Computed values

When Na2USe3 (C2/m) is calculated with r2SCAN+rVV10, the computed E_g (with SOC) is 0.14 eV. When AuNb2Hf (P4mm, tetragonal) is calculated with r2SCAN meta-GGA, the computed E_g (with SOC) is 0.00 eV. When Ti5B2Bi (I4/mcm, tetragonal) is calculated with r2SCAN meta-GGA, the computed E_g (with SOC) is 0.00 eV. When InLa5Te4 (I4/m, tetragonal) is calculated with r2SCAN+rVV10, the computed E_g (with SOC) is 0.00 eV. When MnRh4Sn2 (R-3m) is calculated with r2SCAN meta-GGA, the computed E_g (with SOC) is 0.00 eV. When ZnIrRhTa (I-4m2, tetragonal) is calculated with r2SCAN meta-GGA, the computed E_g (with SOC) is 0.00 eV. We ran r2SCAN meta-GGA on ScCoSb (P-62m) and found that its computed E_g (with SOC) is 0.00 eV. We ran HSE06 hybrid DFT on Nb3SnS6 (P6322, hexagonal) and found that its computed E_g (with SOC) is 0.00 eV. We ran r2SCAN meta-GGA on PtPd2Fe3 (Cmmm, orthorhombic) and found that its computed E_g (with SOC) is 0.00 eV. When BiPd5Se2 (I4/mmm, tetragonal) is calculated with r2SCAN+rVV10, the computed E_g (with SOC) is 0.00 eV. When AuPd4S (C2/c, monoclinic) is calculated with r2SCAN meta-GGA, the computed E_g (with SOC) is 0.00 eV. When Ba4Ir3O10 (Cmce) is calculated with r2SCAN meta-GGA, the computed E_g (with SOC) is 0.00 eV. When Zr3NaTe6 (P-3m1, trigonal) is calculated with r2SCAN+rVV10, the computed E_g (with SOC) is 0.00 eV. We ran r2SCAN meta-GGA on Ag2Pt3Sr (P6/mmm, hexagonal) and found that its computed E_g (with SOC) is 0.00 eV. We ran HSE06 hybrid DFT on the random-alloy phase of GaTe0.886Se0.114 (P63/mmc, hexagonal) and found that its computed E_g (with SOC) is 0.92 eV, its computed smallest direct gap is 1.46 eV and its computed bandgap bowing coefficient b is 0.02 eV. We ran r2SCAN meta-GGA on AuNi6Fe2 (C2/m, monoclinic) and found that its computed E_g (with SOC) is 0.00 eV.